| compound | symmetry | theory | result |
|---|---|---|---|
| YSc₂Hf₃N₆ | C2/m | r²SCAN | states at Fermi level with spin-orbit coupling 0.22 per eV per atom; cohesive energy with spin-orbit coupling 6.95 eV/atom |
| Y₅Ir₃ | P6₃/mcm | r²SCAN | states at Fermi level with spin-orbit coupling 0.57 per eV per atom; cohesive energy with spin-orbit coupling 5.71 eV/atom |
| NbV₂Sn | P4/mmm | r²SCAN | states at Fermi level with spin-orbit coupling 0.49 per eV per atom |
| CrTaO₅ | Pnma | r2SCAN+U | states at Fermi level with spin-orbit coupling 0.16 per eV per atom |
| Sr₃Au₃In₈ | C2/m | r²SCAN | states at Fermi level with spin-orbit coupling 0.33 per eV per atom |
| Ta₂Mn₃Al | P6₃/mmc | r²SCAN | states at Fermi level with spin-orbit coupling 0.50 per eV per atom; cohesive energy with spin-orbit coupling 4.94 eV/atom |
| PuScSn₆ | P4/mmm | r²SCAN | states at Fermi level with spin-orbit coupling 0.76 per eV per atom |
| HfNbMo₆ | Amm2 | r²SCAN | states at Fermi level with spin-orbit coupling 0.54 per eV per atom |
| Y₂Pd₃ZnSn₄ | P-4m2 | r²SCAN | states at Fermi level with spin-orbit coupling 0.38 per eV per atom |
| CoIn₂Sn | Cmcm | r²SCAN | states at Fermi level with spin-orbit coupling 0.36 per eV per atom |
| Pt₃Cu₂Ag | P-3m1 | r²SCAN | states at Fermi level with spin-orbit coupling 0.40 per eV per atom |
| NbRuPt₂ | P4/mmm | r²SCAN | states at Fermi level with spin-orbit coupling 0.67 per eV per atom; cohesive energy with spin-orbit coupling 6.26 eV/atom |
| CrIr | Cmmm | r²SCAN | states at Fermi level with spin-orbit coupling 0.55 per eV per atom; cohesive energy with spin-orbit coupling 5.19 eV/atom |
| Zr₃Ir | Cmcm | r²SCAN | states at Fermi level with spin-orbit coupling 1.13 per eV per atom; cohesive energy with spin-orbit coupling 6.31 eV/atom |
| PtAl₂ | Pnma | r²SCAN | states at Fermi level with spin-orbit coupling 0.27 per eV per atom; cohesive energy with spin-orbit coupling 4.96 eV/atom |
| Zr₂Ir₅Ga | Pbam | r²SCAN | states at Fermi level with spin-orbit coupling 0.50 per eV per atom |
| HfZrZn₃ | Cmcm | r²SCAN | states at Fermi level with spin-orbit coupling 0.70 per eV per atom; cohesive energy with spin-orbit coupling 3.50 eV/atom |
| Ta₂Pd₉Al | P4/mmm | r²SCAN | states at Fermi level with spin-orbit coupling 0.55 per eV per atom |
| Sm₂Ir₃Ge₅ | Ibam | r²SCAN | states at Fermi level with spin-orbit coupling 0.33 per eV per atom |
| La3Pt2CuIn3 | P-62m | r²SCAN | states at Fermi level with spin-orbit coupling 0.51 per eV per atom |
| RbAgPo | P6₃/mmc | r2SCAN+rVV10 | states at Fermi level with spin-orbit coupling 0.001 per eV per atom |
| CuCrTeO₆ | P4₂nm | r²SCAN | states at Fermi level with spin-orbit coupling 0.36 per eV per atom |
| La8Ir3Pt2 | P-1 | r²SCAN | states at Fermi level with spin-orbit coupling 0.74 per eV per atom; cohesive energy with spin-orbit coupling 5.43 eV/atom |
| Hf2TiTaN | P4/mmm | r²SCAN | states at Fermi level with spin-orbit coupling 0.56 per eV per atom; cohesive energy with spin-orbit coupling 6.57 eV/atom |
| KAmS₂ | R-3m | r2SCAN+rVV10 | states at Fermi level with spin-orbit coupling 0.60 per eV per atom |
| Ta₄Nb₃Mn | P4/mmm | r²SCAN | states at Fermi level with spin-orbit coupling 1.04 per eV per atom; cohesive energy with spin-orbit coupling 6.53 eV/atom |
| La₃Pd₂Sn₇ | Cmmm | r²SCAN | states at Fermi level with spin-orbit coupling 0.34 per eV per atom |
| Bi5Ir2O12 | C2/m | r²SCAN | states at Fermi level with spin-orbit coupling 0.31 per eV per atom |
| SrRhPdBi₂ | P2₁/m | r2SCAN+rVV10 | states at Fermi level with spin-orbit coupling 0.57 per eV per atom |
| Tl2ThPuSe4 | P2/m | r2SCAN+rVV10 | states at Fermi level with spin-orbit coupling 0.46 per eV per atom |
| SrAu₅Al₃ | Cmcm | r²SCAN | states at Fermi level with spin-orbit coupling 0.34 per eV per atom |
| La4PdAgAu2 | R-3m | r²SCAN | states at Fermi level with spin-orbit coupling 0.84 per eV per atom |